Computed values

Task: estimate the r2SCAN+rVV10 with HSE06 band edges result for the Mg self-interstitial in spinel Er2MgSe4 (under the most favorable growth conditions for the defect) (remark: further charges may be stable).
Answer: E_form (EF at midgap) -0.50 eV

Task: estimate the r2SCAN with HSE06 band edges result for interstitial H in ScF3 [Pm-3m] (in the growth that favours it most).
Answer: E_form (EF at midgap) 1.15 eV

Task: estimate the r2SCAN with HSE06 band edges result for N on S's site in LaAg3P2S8 [C2/c] (site 8f at 0.14 0.25 0.31, in the growth that favours it most).
Answer: E_form (EF at midgap) 1.66 eV

Task: estimate the r2SCAN with HSE06 band edges result for a Ge-on-Sn antisite defect in Mg2SnGeN4 [Pmn2_1, #31] (Δμ from equilibrium with the host's decomposition products).
Answer: E_form (EF at midgap) 0.38 eV

Q: What does r2SCAN+rVV10 with HSE06 band edges give for the Cd self-interstitial in CdZnSe2 [I-42d, #122] (under the most favorable growth conditions for the defect) (remark: further charges may be stable)?
A: The E_form (EF at midgap) is 1.35 eV.

Q: What does r2SCAN with HSE06 band edges give for an In-on-Ge substitution in GeSi7 [P-43m, #215] (under the most favorable growth conditions for the defect)?
A: The E_form (EF at midgap) is 1.33 eV.

Task: estimate the r2SCAN with HSE06 band edges result for a Ga-on-As antisite defect in ZB GaAs (under the most favorable growth conditions for the defect) (remark: further charges may be stable).
Answer: E_form (EF at midgap) 1.27 eV

Task: estimate the r2SCAN+rVV10 with HSE06 band edges result for H at an interstitial site in Cs2Te3 [Cmc2_1, #36] (under the most favorable growth conditions for the defect).
Answer: E_form (EF at midgap) 1.27 eV

Task: estimate the r2SCAN with HSE06 band edges result for the Tm self-interstitial in RbTmO2 [R-3m, #166] (under the most favorable growth conditions for the defect) (remark: further charges may be stable).
Answer: E_form (EF at midgap) 5.47 eV

Q: What does r2SCAN with HSE06 band edges give for an O-on-P substitution in Zn2Sn2AsP3 [C2, #5] (2b site (0, 0.78, 0.5), under growth conditions most favorable to the defect) (remark: further charges may be stable)?
A: The E_form (EF at midgap) is 2.05 eV.

Q: What does r2SCAN with HSE06 band edges give for a vacant Lu site in Lu2O2(O2) [C2/m, #12] (Δμ from equilibrium with the host's decomposition products) (remark: further charges may be stable)?
A: The E_form (EF at midgap) is 0.20 eV.

Task: estimate the r2SCAN with HSE06 band edges result for N vacancy in ZnGaON [Pca21] (in equilibrium with the phases into which the crystal would decompose) (remark: further charges may be stable).
Answer: E_form (EF at midgap) 1.33 eV

Q: What does r2SCAN with HSE06 band edges give for a Mg-on-Cu substitution in 3R beta-CuSCN (Δμ from equilibrium with the host's decomposition products) (remark: further charges may be stable)?
A: The E_form (EF at midgap) is 1.37 eV.

Task: estimate the r2SCAN with HSE06 band edges result for a Li-on-Mg substitution in Mg2ZnO3 [P-3m1, #164] (under the most favorable growth conditions for the defect) (remark: further charges may be stable).
Answer: E_form (EF at midgap) -0.37 eV

Task: estimate the r2SCAN+rVV10 with HSE06 band edges result for H at an interstitial site in CsNaTe [P4/nmm, #129] (under the most favorable growth conditions for the defect).
Answer: E_form (EF at midgap) 2.10 eV

Task: estimate the r2SCAN with HSE06 band edges result for a F-on-O substitution in Al2Ge2O7 [C2/c, #15] (site 4e, (x, y, z) = (0, 0.67, 0.25), μ limit with the lowest defect E_form).
Answer: E_form (EF at midgap) 1.15 eV

Task: estimate the r2SCAN with HSE06 band edges result for a Zn-on-Ga substitution in Mg2GaPN4 [Pmn2_1, #31] (under the most favorable growth conditions for the defect) (remark: further charges may be stable).
Answer: E_form (EF at midgap) 0.77 eV

Q: What does r2SCAN+rVV10 with HSE06 band edges give for a Li-on-Ca substitution in SrCa2P2 [P-3m1, #164] (under the most favorable growth conditions for the defect)?
A: The E_form (EF at midgap) is 0.76 eV.

Q: What does r2SCAN with HSE06 band edges give for a vacant Ca site in Ca3MgO4 [Cmmm, #65] (Wyck. 2a, frac. coords. 0 0 0, most defect-favoring growth limit) (remark: further charges may be stable)?
A: The E_form (EF at midgap) is -1.04 eV.

Q: What does r2SCAN with HSE06 band edges give for interstitial H in Ag2MgSiSe3S [Cm] (in the growth that favours it most)?
A: The E_form (EF at midgap) is 1.67 eV.

Task: estimate the r2SCAN+rVV10 with HSE06 band edges result for P on S's site in KDyS2 [R-3m] (in the growth that favours it most).
Answer: E_form (EF at midgap) 1.31 eV

Task: estimate the r2SCAN+rVV10 with HSE06 band edges result for a vacant In site in BiInS3 [P2_1/m, #11] (under the most favorable growth conditions for the defect) (remark: further charges may be stable).
Answer: E_form (EF at midgap) 1.50 eV

Task: estimate the r2SCAN with HSE06 band edges result for a Cl-on-O substitution in PbUO2(SeO3)2 [Pmc2_1, #26] (4c site at fractional coordinates (0.35, 0.35, 0.61), growth optimized for forming this defect).
Answer: E_form (EF at midgap) 0.81 eV

Task: estimate the r2SCAN with HSE06 band edges result for an Al-on-Mg substitution in MgHgS2 [P3m1, #156] (under the most favorable growth conditions for the defect).
Answer: E_form (EF at midgap) -0.15 eV